| compound | space group | functional | result |
|---|---|---|---|
| Rb2SnBr5Cl | I4mm, No. 107 | r2SCAN+rVV10 shifted to the HSE06 gap | long-wavelength limit of the optical refractive index n_∞ 1.86; ε_inf 3.46; refractive index at a wavelength of 589 nm 1.93; birefringence Δn at long wavelengths 0.024; birefringence value (Δn) at λ = 589 nm 0.031; direct absorption edge (α = 1 μm⁻¹) 2.91 eV |
| Rb2BiNpO6 | Fm-3m, No. 225 | r2SCAN shifted to the HSE06 gap+SOC | long-wavelength limit of the optical refractive index n_∞ 2.35; ε_inf 5.54; refractive index at a wavelength of 589 nm 2.56; direct absorption edge (α = 1 μm⁻¹) 2.69 eV; theoretical absorption onset energy minus bandgap 0.57 eV; direct absorption edge (α = 10 μm⁻¹) 2.98 eV |
| LiAlBr4 | P-42c, No. 112 | r2SCAN+rVV10 shifted to the HSE06 gap | long-wavelength limit of the optical refractive index n_∞ 1.74; ε_inf 3.01; refractive index at a wavelength of 589 nm 1.76; birefringence Δn at long wavelengths 0.002; birefringence value (Δn) at λ = 589 nm 0.001; Abbe number 38 |
| CsAuO | I4/mmm | r2SCAN+rVV10 shifted to the HSE06 gap | long-wavelength limit of the optical refractive index n_∞ 2.03; ε_inf 4.11; refractive index at a wavelength of 589 nm 2.11; birefringence Δn at long wavelengths 0.166; birefringence value (Δn) at λ = 589 nm 0.205; direct absorption edge (α = 1 μm⁻¹) 3.35 eV |
| Ba2VO4 | P2_1/c, No. 14 | r2SCAN+U shifted to the HSE06 gap | long-wavelength limit of the optical refractive index n_∞ 1.92; ε_inf 3.69; refractive index at a wavelength of 589 nm 1.97; birefringence Δn at long wavelengths 0.043; birefringence value (Δn) at λ = 589 nm 0.044; direct absorption edge (α = 1 μm⁻¹) 2.74 eV |
| TlIn3Br8 | C2/m, No. 12 | r2SCAN+rVV10 shifted to the HSE06 gap | long-wavelength limit of the optical refractive index n_∞ 1.95; ε_inf 3.78; refractive index at a wavelength of 589 nm 2.02; birefringence Δn at long wavelengths 0.070; birefringence value (Δn) at λ = 589 nm 0.082; Abbe number 16 |
| Cs2Ag2MnCl6 | C2/m | r2SCAN+U+rVV10 shifted to the HSE06 gap | long-wavelength limit of the optical refractive index n_∞ 1.80; ε_inf 3.25; refractive index at a wavelength of 589 nm 1.84; birefringence Δn at long wavelengths 0.055; birefringence value (Δn) at λ = 589 nm 0.059; Abbe number 28 |
| ordered In0.5Ga0.5Cl2 | Pnma, No. 62 | r2SCAN+rVV10 shifted to the HSE06 gap | long-wavelength limit of the optical refractive index n_∞ 1.86; ε_inf 3.46; refractive index at a wavelength of 589 nm 1.91; birefringence Δn at long wavelengths 0.044; birefringence value (Δn) at λ = 589 nm 0.049; Abbe number 25 |
| RbCd2F5 | Immm, No. 71 | r2SCAN shifted to the HSE06 gap | long-wavelength limit of the optical refractive index n_∞ 1.54; ε_inf 2.38; refractive index at a wavelength of 589 nm 1.56; birefringence Δn at long wavelengths 0.005; birefringence value (Δn) at λ = 589 nm 0.005; Abbe number 71 |
| C6H18ClN3O7S | P31c | r2SCAN+rVV10 shifted to the HSE06 gap | long-wavelength limit of the optical refractive index n_∞ 1.63; ε_inf 2.66; refractive index at a wavelength of 589 nm 1.64; birefringence Δn at long wavelengths 0.011; birefringence value (Δn) at λ = 589 nm 0.011; Abbe number 73 |
| Ca6PuO8 | Fm-3m, No. 225 | r2SCAN shifted to the HSE06 gap | long-wavelength limit of the optical refractive index n_∞ 1.78; ε_inf 3.18; refractive index at a wavelength of 589 nm 1.81; Abbe number 47; direct absorption edge (α = 1 μm⁻¹) 4.15 eV; theoretical absorption onset energy minus bandgap 0.54 eV |
| Li2BeGeS4 | I-4, No. 82 | r2SCAN shifted to the HSE06 gap | long-wavelength limit of the optical refractive index n_∞ 2.18; ε_inf 4.77; refractive index at a wavelength of 589 nm 2.27; birefringence Δn at long wavelengths 0.018; birefringence value (Δn) at λ = 589 nm 0.026; Abbe number 20 |